Calculated properties

compound; space group; case; method; result
Ba3Fe2WO9 (10-10) surface; P63mc; top layer BaO (out of Ba2FeWO2), then 2 O, BaFeWO (out of Ba2FeWO2) and 4 O; r2SCAN+U; sphere-integrated magnetic moment of the topmost iron atoms 3.64 Bohr magnetons
C3H6MnN4O4 (100) surface; Pca21; top layer half a plane of H, then O; r2SCAN+rVV10; sphere-integrated magnetic moment of the topmost manganese atoms 3.95 Bohr magnetons
Rb2CuBr2Cl2 (110) surface; Cmce; top layer half a plane of Cl, then half a plane of Br, half a plane of Rb, half a plane of Cu, half a plane of Rb, half a plane of Br, half a plane of Cl and Cl; r2SCAN+rVV10; sphere-integrated magnetic moment of the topmost copper atoms 0.55 Bohr magnetons
C15 ZrFe2 (110) surface; -; top layer half a plane of Fe, then ZrFe; r²SCAN; "sphere-integrated magnetic moment of the topmost iron atoms 2.94 Bohr magnetons; sphere-integrated magnetic moment of the topmost zirconium atoms 0.75 Bohr magnetons"
Fe3Ni2; Immm; (001) surface, ending in Fe over Ni, Fe and Ni; r²SCAN; "sphere-integrated magnetic moment of the topmost iron atoms 3.10 Bohr magnetons; sphere-integrated magnetic moment of the topmost nickel atoms 0.83 Bohr magnetons"
BaFeNiAs2 (001) surface; I-4m2; top layer half a plane of Ba, then As; r²SCAN; sphere-integrated magnetic moment of the topmost iron atoms 2.79 Bohr magnetons
Gd2Cu(SO4)2(TeO3)2 (010) surface; P-1; top layer O, then O and GdSO2Te; r²SCAN; "sphere-integrated magnetic moment of the topmost gadolinium atoms 6.86 Bohr magnetons; sphere-integrated magnetic moment of the topmost copper atoms 0.69 Bohr magnetons"
InMoO4 (001) surface; P21/c; top layer O, then O and Mo; r2SCAN+U; sphere-integrated magnetic moment of the topmost molybdenum atoms 0.00 Bohr magnetons